Computed values

Crystal	Space group	Theory	Remark	Result
cubic Y3TiO	#221	r2SCAN	another spin order may be lower	magnetic moment 3.06 μB/formula unit
hexagonal NiFe	#187	PBE	-	magnetic moment 3.14 μB/formula unit
C14 ScOs2	-	vdW-DF-cx	-	net magnetic moment 0.00 μB per formula unit
CaBe2N2	I4/mcm	PBEsol	-	magnetic moment 0.00 μB/formula unit
tetragonal SrSnTe2	#123	r2SCAN	-	total spin moment 0.00 μB/formula unit
rhombohedral Rh2Cu3	#166	AM05+SOC	other calculations of this phase find no net moment	total magnetic moment per formula unit 1.55 μB
Sn8Te7S	R3m	r2SCAN+rVV10	-	magnetic moment per formula unit 0.00 μB
LaTaO4	C2/c	HSEsol	-	magnetic moment per formula unit 0.00 μB
triclinic Ba2Ag2WTe5	#2	r2SCAN	-	total moment μ_tot 0.00 μB per formula unit
rhombohedral NiGeTe	#166	r2SCAN+rVV10	-	magnetic moment 0.00 μB per formula unit
cubic antiperovskite lithium oxybromide	-	r2SCAN	-	total moment μ_tot 0.00 μB per formula unit
monoclinic K2NiO3	#12	r2SCAN	-	net moment 0.00 μB/formula unit
tetragonal MnCu8	#139	r2SCAN	-	total magnetic moment per formula unit 0.00 μB
rhombohedral RbPbF3 (rubidium lead fluoride)	#161	r2SCAN	-	total moment μ_tot 0.00 μB per formula unit
orthorhombic Na2ZnS2	#72	r2SCAN	-	net moment per formula unit 0.00 μB
tetragonal KBaBiO4	#107	r2SCAN+rVV10	-	total spin moment 0.00 μB per formula unit
triclinic Be2Sn3Se3S3Cl4	#2	r2SCAN	-	total spin moment 0.00 μB/formula unit
cubic RhCo	#221	MS2	-	magnetic moment per formula unit 3.23 μB
tetragonal YNb7Zn2	#123	r2SCAN	-	magnetic moment 0.00 μB per formula unit
trigonal BaMn2P2	#164	r2SCAN	doubtful: it relaxed to a cell whose proportions differ from the given one's by over 8%; other calculations of this phase find no net moment	net moment per formula unit 9.76 μB
tetragonal CsLiBr2	#122	r2SCAN	-	total magnetic moment per formula unit 0.00 μB
tetragonal MnFe3Ag2Al6	#107	r2SCAN	doubtful; another spin order may be lower	total spin moment 5.38 μB per formula unit
tetragonal Cs2KMoBrCl5	#107	HSE06	another spin order may be lower	net magnetic moment 3.0 μB/formula unit
orthorhombic HgZn3Se4	#31	HSEsol	-	total magnetic moment per formula unit 0.00 μB
1T-silicon ditelluride	-	r2SCAN+D4	-	net magnetic moment 0.00 μB/formula unit
trigonal Ni5Al3	#156	r2SCAN	another spin order may be lower	magnetic moment per formula unit 1.92 μB
Ba2VSbO6	P4/mmm	PBEsol	another spin order may be lower	magnetic moment 1.41 μB per formula unit
hexagonal SrIn2AsP	#186	r2SCAN+rVV10	-	net moment 0.00 μB/formula unit
monoclinic Os2O5	#15	r2SCAN	-	magnetic moment 0.00 μB per formula unit
monoclinic H2MnO2	#12	r2SCAN+rVV10	-	total moment μ_tot 0.00 μB per formula unit
trigonal HgTaO3	#162	HSE06	-	net magnetic moment 0.00 μB/formula unit
Sr23Ca9O32	P4/mmm	r2SCAN0	-	total spin moment per formula unit 0.00 μB